{"formula": "Be1 S2 Zn1", "sg": "I-42d", "case": "temperature: 600 K", "xc": "r²SCAN", "lattice thermal conductivity along the a axis [W/m·K]": 9.0, "κL along b [W/m·K]": 9.0, "κph ∥ c [W/m·K]": 8.9}
{"formula": "Ba1 F8 Sr3", "sg": "Pm-3m", "case": "temperature: 300 K", "xc": "r²SCAN", "lattice contribution to the thermal conductivity [W/m·K]": 5.6, "lattice thermal conductivity without isotope scattering [W/m·K]": 5.6, "phonon thermal conductivity for a grain size of 100 nm [W/m·K]": 3.8, "lattice thermal diffusivity αL [mm²/s]": 2.5, "CV [MJ/(m³ K)]": 2.22, "heat-capacity-weighted anharmonic phonon linewidth as a percentage of frequency": 2.7}
{"formula": "Ag1 O14 P4 Ru2", "sg": "P-1", "case": "temperature: 300 K", "xc": "r²SCAN", "κph ∥ c [W/m·K]": 1.6}
{"formula": "Au1 In1 Se2", "sg": "P42/m", "case": "temperature: 300 K", "xc": "r2SCAN+rVV10", "lattice contribution to the thermal conductivity [W/m·K]": 1.1, "lattice thermal conductivity without isotope scattering [W/m·K]": 1.1, "phonon thermal conductivity for a grain size of 100 nm [W/m·K]": 0.91, "lattice thermal diffusivity αL [mm²/s]": 0.83, "CV [MJ/(m³ K)]": 1.32, "heat-capacity-weighted anharmonic phonon linewidth as a percentage of frequency": 3.7}
{"formula": "Mg2InPN4", "sg": "Pmn21", "case": "at 600 K", "xc": "r²SCAN", "lattice thermal conductivity along the a axis [W/m·K]": 14, "κL along b [W/m·K]": 10, "κph ∥ c [W/m·K]": 14}
{"formula": "B2 Ni1 O6 Si1", "sg": "R-3", "case": "temperature: 300 K", "xc": "r2SCAN+U", "lattice contribution to the thermal conductivity [W/m·K]": 24, "lattice thermal conductivity without isotope scattering [W/m·K]": 24, "phonon thermal conductivity for a grain size of 100 nm [W/m·K]": 14, "lattice thermal diffusivity αL [mm²/s]": 8.2, "CV [MJ/(m³ K)]": 2.88, "heat-capacity-weighted anharmonic phonon linewidth as a percentage of frequency": 0.76}
{"formula": "Mn1 Se5 Zn4", "sg": "R3m", "case": "temperature: 300 K", "xc": "r²SCAN", "lattice contribution to the thermal conductivity [W/m·K]": 12, "lattice thermal conductivity without isotope scattering [W/m·K]": 12, "phonon thermal conductivity for a grain size of 100 nm [W/m·K]": 5.7, "lattice thermal diffusivity αL [mm²/s]": 6.8, "CV [MJ/(m³ K)]": 1.70, "heat-capacity-weighted anharmonic phonon linewidth as a percentage of frequency": 1.1}
{"formula": "delafossite copper(I) chromite", "case": "temperature: 600 K", "xc": "r2SCAN+U", "lattice thermal conductivity along the a axis [W/m·K]": 24, "κL along b [W/m·K]": 24, "κph ∥ c [W/m·K]": 31}
{"formula": "MoO(PO4)", "sg": "P4/n", "case": "at 300 K", "xc": "r2SCAN+U+rVV10", "lattice contribution to the thermal conductivity [W/m·K]": 11, "lattice thermal conductivity without isotope scattering [W/m·K]": 11, "phonon thermal conductivity for a grain size of 100 nm [W/m·K]": 6.6, "lattice thermal diffusivity αL [mm²/s]": 4.5, "CV [MJ/(m³ K)]": 2.37, "heat-capacity-weighted anharmonic phonon linewidth as a percentage of frequency": 1.0}
{"formula": "α-phosphorus(V) nitride", "sg": "C2/c", "case": "temperature: 600 K", "xc": "r²SCAN", "lattice thermal conductivity along the a axis [W/m·K]": 6.0, "κL along b [W/m·K]": 3.8, "κph ∥ c [W/m·K]": 5.5}
{"formula": "MgS (magnesium monosulfide)", "sg": "R3m", "case": "temperature: 300 K", "xc": "r²SCAN", "lattice thermal conductivity along the a axis [W/m·K]": 32, "κL along b [W/m·K]": 32, "κph ∥ c [W/m·K]": 25}
{"formula": "Al2 Cu2 S1 Se3", "sg": "C2", "case": "temperature: 300 K", "xc": "r²SCAN", "lattice thermal conductivity along the a axis [W/m·K]": 5.9, "κL along b [W/m·K]": 5.5, "κph ∥ c [W/m·K]": 5.7}
{"formula": "MgAl2S4 (magnesium thioaluminate)", "sg": "Pnma", "case": "temperature: 300 K", "xc": "r²SCAN", "lattice contribution to the thermal conductivity [W/m·K]": 5.4, "lattice thermal conductivity without isotope scattering [W/m·K]": 5.5, "phonon thermal conductivity for a grain size of 100 nm [W/m·K]": 3.8, "lattice thermal diffusivity αL [mm²/s]": 2.9, "CV [MJ/(m³ K)]": 1.85, "heat-capacity-weighted anharmonic phonon linewidth as a percentage of frequency": 1.4}
{"formula": "Ga1 O6 Sb1 Zr1", "sg": "P42nm", "case": "temperature: 600 K", "xc": "r²SCAN", "lattice contribution to the thermal conductivity [W/m·K]": 5.3, "lattice thermal conductivity without isotope scattering [W/m·K]": 5.4, "phonon thermal conductivity for a grain size of 100 nm [W/m·K]": 4.2, "lattice thermal diffusivity αL [mm²/s]": 1.6, "CV [MJ/(m³ K)]": 3.31, "heat-capacity-weighted anharmonic phonon linewidth as a percentage of frequency": 4.0}
{"formula": "Mn1 O1 Se1 Sr1", "sg": "P21/m", "case": "temperature: 300 K", "xc": "r²SCAN", "lattice thermal conductivity along the a axis [W/m·K]": 2.7, "κL along b [W/m·K]": 4.7, "κph ∥ c [W/m·K]": 2.8}
{"formula": "Al2CO (aluminium monoxycarbide)", "sg": "I-42d", "case": "temperature: 300 K", "xc": "r²SCAN", "lattice contribution to the thermal conductivity [W/m·K]": 41, "lattice thermal conductivity without isotope scattering [W/m·K]": 41, "phonon thermal conductivity for a grain size of 100 nm [W/m·K]": 26, "lattice thermal diffusivity αL [mm²/s]": 17, "CV [MJ/(m³ K)]": 2.45, "heat-capacity-weighted anharmonic phonon linewidth as a percentage of frequency": 0.63}
{"formula": "SrZrSe3 (strontium zirconium selenide)", "sg": "Pnma", "case": "temperature: 600 K", "xc": "r2SCAN+rVV10", "lattice contribution to the thermal conductivity [W/m·K]": 0.96, "lattice thermal conductivity without isotope scattering [W/m·K]": 0.96, "phonon thermal conductivity for a grain size of 100 nm [W/m·K]": 0.86, "lattice thermal diffusivity αL [mm²/s]": 0.60, "CV [MJ/(m³ K)]": 1.59, "heat-capacity-weighted anharmonic phonon linewidth as a percentage of frequency": 5.0}
{"formula": "Dy3 O7 Re1", "sg": "C2221", "case": "temperature: 600 K", "xc": "r²SCAN", "lattice thermal conductivity along the a axis [W/m·K]": 1.5, "κL along b [W/m·K]": 1.7, "κph ∥ c [W/m·K]": 2.3}
{"formula": "Mn3 O8 Sr2", "sg": "C2/m", "case": "temperature: 300 K", "xc": "r2SCAN+U", "lattice contribution to the thermal conductivity [W/m·K]": 12, "lattice thermal conductivity without isotope scattering [W/m·K]": 12, "phonon thermal conductivity for a grain size of 100 nm [W/m·K]": 6.7, "lattice thermal diffusivity αL [mm²/s]": 4.7, "CV [MJ/(m³ K)]": 2.48, "heat-capacity-weighted anharmonic phonon linewidth as a percentage of frequency": 1.0}
{"formula": "rhombohedral gadolinium oxide fluoride", "case": "temperature: 300 K", "xc": "r²SCAN", "lattice contribution to the thermal conductivity [W/m·K]": 6.8, "lattice thermal conductivity without isotope scattering [W/m·K]": 6.9, "phonon thermal conductivity for a grain size of 100 nm [W/m·K]": 4.7, "lattice thermal diffusivity αL [mm²/s]": 2.7, "CV [MJ/(m³ K)]": 2.54, "heat-capacity-weighted anharmonic phonon linewidth as a percentage of frequency": 2.6}
{"formula": "SrTiIrO6", "sg": "P312", "case": "at 300 K", "xc": "r²SCAN", "lattice contribution to the thermal conductivity [W/m·K]": 3.7, "lattice thermal conductivity without isotope scattering [W/m·K]": 3.7, "phonon thermal conductivity for a grain size of 100 nm [W/m·K]": 2.8, "lattice thermal diffusivity αL [mm²/s]": 1.6, "CV [MJ/(m³ K)]": 2.31, "heat-capacity-weighted anharmonic phonon linewidth as a percentage of frequency": 3.2}
{"formula": "NaInSi2O6 clinopyroxene", "case": "temperature: 300 K", "xc": "r²SCAN", "lattice thermal conductivity along the a axis [W/m·K]": 3.8, "κL along b [W/m·K]": 3.4, "κph ∥ c [W/m·K]": 6.4}
{"formula": "S3 Te1 Tl2", "sg": "Pnma", "case": "temperature: 300 K", "xc": "r2SCAN+rVV10", "lattice contribution to the thermal conductivity [W/m·K]": 0.60, "lattice thermal conductivity without isotope scattering [W/m·K]": 0.61, "phonon thermal conductivity for a grain size of 100 nm [W/m·K]": 0.52, "lattice thermal diffusivity αL [mm²/s]": 0.42, "CV [MJ/(m³ K)]": 1.45, "heat-capacity-weighted anharmonic phonon linewidth as a percentage of frequency": 5.7}
{"formula": "Ge2 Mn5", "sg": "Ibam", "case": "temperature: 300 K", "xc": "r²SCAN", "remark": "metallic, and in good metals electrons carry most of the heat; the lattice part leaves out scattering by electrons, so may be too high", "lattice contribution to the thermal conductivity [W/m·K]": 3.8, "lattice thermal conductivity without isotope scattering [W/m·K]": 3.8, "phonon thermal conductivity for a grain size of 100 nm [W/m·K]": 3.1, "lattice thermal diffusivity αL [mm²/s]": 1.4, "CV [MJ/(m³ K)]": 2.68, "heat-capacity-weighted anharmonic phonon linewidth as a percentage of frequency": 1.8}
{"formula": "Ba3 Mg2 Sb4", "sg": "C2/m", "case": "temperature: 300 K", "xc": "r2SCAN+rVV10", "remark": "metallic, and in good metals electrons carry most of the heat; the lattice part leaves out scattering by electrons, so may be too high", "lattice contribution to the thermal conductivity [W/m·K]": 2.1, "lattice thermal conductivity without isotope scattering [W/m·K]": 2.1, "phonon thermal conductivity for a grain size of 100 nm [W/m·K]": 1.6, "lattice thermal diffusivity αL [mm²/s]": 1.8, "CV [MJ/(m³ K)]": 1.14, "heat-capacity-weighted anharmonic phonon linewidth as a percentage of frequency": 1.3}
{"formula": "Ca2 O5 Sn1 Zn1", "sg": "Cmc21", "case": "temperature: 600 K", "xc": "r²SCAN", "lattice thermal conductivity along the a axis [W/m·K]": 3.7, "κL along b [W/m·K]": 1.7, "κph ∥ c [W/m·K]": 1.4}
{"formula": "Cr5 Rb1 S8", "sg": "C2/m", "case": "temperature: 300 K", "xc": "r²SCAN", "lattice thermal conductivity along the a axis [W/m·K]": 3.6, "κL along b [W/m·K]": 11, "κph ∥ c [W/m·K]": 2.9}
{"formula": "Ba2 F2 S3 Sn1", "sg": "Pnma", "case": "temperature: 600 K", "xc": "r²SCAN", "lattice thermal conductivity along the a axis [W/m·K]": 1.5, "κL along b [W/m·K]": 1.3, "κph ∥ c [W/m·K]": 1.0}
{"formula": "Ca5 Se6 Sr1", "sg": "C2/m", "case": "temperature: 600 K", "xc": "r2SCAN+rVV10", "lattice contribution to the thermal conductivity [W/m·K]": 4.4, "lattice thermal conductivity without isotope scattering [W/m·K]": 4.5, "phonon thermal conductivity for a grain size of 100 nm [W/m·K]": 3.1, "lattice thermal diffusivity αL [mm²/s]": 2.9, "CV [MJ/(m³ K)]": 1.54, "heat-capacity-weighted anharmonic phonon linewidth as a percentage of frequency": 2.2}
{"formula": "Cu1 O8 P2 V1", "sg": "P21/m", "case": "temperature: 300 K", "xc": "r²SCAN", "lattice thermal conductivity along the a axis [W/m·K]": 5.5, "κL along b [W/m·K]": 7.3, "κph ∥ c [W/m·K]": 6.8}
{"formula": "Li2ZnGeO4 (lithium zinc orthogermanate)", "sg": "Pmn21", "case": "temperature: 300 K", "xc": "r²SCAN", "lattice contribution to the thermal conductivity [W/m·K]": 17, "lattice thermal conductivity without isotope scattering [W/m·K]": 18, "phonon thermal conductivity for a grain size of 100 nm [W/m·K]": 9.3, "lattice thermal diffusivity αL [mm²/s]": 6.2, "CV [MJ/(m³ K)]": 2.80, "heat-capacity-weighted anharmonic phonon linewidth as a percentage of frequency": 0.95}
{"formula": "Ba3CoTa2O9", "sg": "P-3m1", "case": "at 300 K", "xc": "r2SCAN+U", "lattice contribution to the thermal conductivity [W/m·K]": 5.5, "lattice thermal conductivity without isotope scattering [W/m·K]": 5.5, "phonon thermal conductivity for a grain size of 100 nm [W/m·K]": 4.0, "lattice thermal diffusivity αL [mm²/s]": 2.2, "CV [MJ/(m³ K)]": 2.47, "heat-capacity-weighted anharmonic phonon linewidth as a percentage of frequency": 1.7}